Simulation summary

Calculations on Ba2Bi3 (Immm) with r2SCAN+rVV10 yield an unscreened intraband plasma energy of 3.72 eV, an unscreened plasma energy (minimum over polarisation directions) of 1.04 eV, a lowest plasmon excitation energy of 9.67 eV, a percentage of solar radiation absorbed by an opaque slab of 52 % and a spectral extent of optical hyperbolicity of 0.36 eV.
Calculations on NbNiZn2 (I4/mmm) with r2SCAN meta-GGA yield a Nb atomic magnetic moment μ(Nb) of 0.12 μB and a Ni atomic magnetic moment μ(Ni) of 0.52 μB.
Calculations on TiNb$_{2}$Al$_{2}$ (P4/mbm) with DFT (PBEsol) (remark: without LO-TO splitting) yield a top zone-centre optical mode of 470 1/cm.
Calculations on Nb$_{5}$Mo$_{4}$Au (P4/mmm) with r2SCAN meta-GGA yield a reflectivity (450 nm) of 56 %, a reflectivity (550 nm) of 58 %, a reflectivity (633 nm) of 65 % and a reflectivity (650 nm) of 66 %.
With r2SCAN meta-GGA, we obtain for CaCuSn$_{3}$ (Cmmm) a D(E$_{F}$) with spin-orbit interaction of 0.30 per eV per atom.
Calculations on Cu$_{2}$MnTiS$_{2}$Se$_{2}$ (Fmm2) with PET-OMat-S+D3(BJ) (machine-learned potential) (remark: not the ground state; without LO-TO splitting) yield a top zone-centre optical mode of 403 1/cm.
With r2SCAN+SOC, we obtain for holes in BaSr$_{2}$Hf$_{2}$O$_{7}$ (I4/mmm) a peak τ-scaled power factor σS²/τ at 300 K of 12 ×10¹⁰ W/(m K² s), a peak τ-scaled power factor σS²/τ at 600 K of 28 ×10¹⁰ W/(m K² s) and a peak τ-scaled power factor σS²/τ at 900 K of 35 ×10¹⁰ W/(m K² s).
With r2SCAN+SOC, we obtain for Cu$_{2}$SiS$_{3}$ (Imm2) (remark: The undoped crystal's own electrons and holes change the coefficient by 10 μV/K or more up to 10¹⁹ per cm³ at 600 K and up to 10²⁰ at 900 K, and the second set's often at heavier doping and lower temperature too. Those values, of which some even have their sign reversed, hang on the gap, and on giving electrons and holes the same relaxation time. r2SCAN usually makes a gap too narrow. HSE06 gives these bands a gap of 1.14 eV) an intrinsic a-axis conductivity normalised by the relaxation time τ at 300 K of 0.0039 ×10¹⁸ per Ω m s, an intrinsic a-axis conductivity normalised by the relaxation time τ at 600 K of 0.54 ×10¹⁸ per Ω m s, an intrinsic a-axis conductivity normalised by the relaxation time τ at 900 K of 3.5 ×10¹⁸ per Ω m s, an intrinsic b-axis conductivity normalised by the relaxation time τ at 300 K of 0.00070 ×10¹⁸ per Ω m s, an intrinsic b-axis conductivity normalised by the relaxation time τ at 600 K of 0.082 ×10¹⁸ per Ω m s and an intrinsic b-axis conductivity normalised by the relaxation time τ at 900 K of 0.44 ×10¹⁸ per Ω m s.